{"formula": "B1 La3 Mg2", "sg": "P2/m", "xc": "PBEsol", "lattice constant a [Å]": 5.480, "unit cell dimension b [Å]": 3.471, "unit cell dimension c [Å]": 9.145, "density ρ [g/cm³]": 4.761, "average distance from each atom to its closest neighbor [Å]": 2.865, "average distance from B to its 6 nearest neighbors [Å]": 2.694}
{"formula": "sphalerite-type CdTe", "case": "pair made of a fluorine substitutional on tellurium and a cadmium vacancy defect (F_Te–Vac_Cd)", "xc": "HSE06", "net spin moment at charge +1 [Bohr magnetons]": 0, "net spin moment at charge -1 [Bohr magnetons]": 0}
{"formula": "Ba1 La2 O5 Zn1", "sg": "I4/mcm", "case": "nitrogen substitutional on oxygen (N_O), site 16l at 0.15 0.65 0.37, in the growth that favours it most", "xc": "r2SCAN with HSE06 band edges", "remark": "further charges may be stable", "defect formation energy at the valence band maximum (q = +2) [eV]": 0.57, "defect formation energy at the valence band maximum (q = +1) [eV]": 1.54, "defect formation energy at the valence band maximum (q = 0) [eV]": 2.55, "defect formation energy at the valence band maximum (q = -1) [eV]": 4.30}
{"formula": "La1 Te6 Tl3 Tm2", "sg": "C2/m", "xc": "r2SCAN+rVV10", "E_f [eV atom⁻¹]": -1.24}
{"formula": "Ga2 Mn2 S5", "sg": "P3̄m1", "xc": "r2SCAN+rVV10 shifted to the HSE06 gap", "long-wavelength index of refraction": 2.53, "optical permittivity ε_opt": 6.41, "RI at 589 nm": 2.75, "Δn(λ → ∞)": 0.131, "refractive-index anisotropy at 589 nm": 0.227, "direct-transition absorption onset at α = 1 × 10⁴ cm⁻¹ [eV]": 2.23}
{"formula": "Li1 O5 Te1 V1", "sg": "P2₁2₁2₁", "xc": "r2SCAN", "remark": "signs depend on the cell's orientation", "NLO coefficient d14 [pm/V]": 2.90}
{"formula": "YPtCrO6", "sg": "P-31c", "xc": "r2SCAN", "logarithmic volume derivative of the magnetic moment": 1.11}
{"formula": "Mn1 O1 Sb1", "sg": "P4/nmm", "xc": "r2SCAN+rVV10", "Sb quadrupolar coupling magnitude [MHz]": 356, "highest pure quadrupole resonance frequency of antimony [MHz]": 107, "zz component of the O electric-field-gradient tensor in its principal axis system [×10²¹ V/m²]": -4.60, "asymmetry parameter η of the O EFG tensor": 0.00, "O quadrupolar coupling magnitude [MHz]": 2.85, "highest pure quadrupole resonance frequency of oxygen [MHz]": 0.854}
{"formula": "Au4 Mg1 Pt9", "sg": "Cmmm", "case": "no spin", "xc": "r2SCAN", "volume [Å³/atom]": 15.9}
{"formula": "B4 Rh5", "sg": "P6₃/mmc", "xc": "r2SCAN", "ε2^inter(3 eV)": 16, "ε2^inter(5 eV)": 10}
{"formula": "Al1 Ca2 Zn10", "sg": "Pnnm", "xc": "r2SCAN", "mean Bader charge on calcium atoms [e]": 1.38, "mean Bader charge on zinc atoms [e]": -0.38, "mean Bader charge on aluminum atoms [e]": 1.06}
{"formula": "(0 0 1)-oriented cotunnite-type MnF₂ surface", "case": "10.3 Å film", "xc": "r2SCAN", "remark": "not the ground state", "maximum atom-resolved spin moment [Bohr magnetons]": 4.414}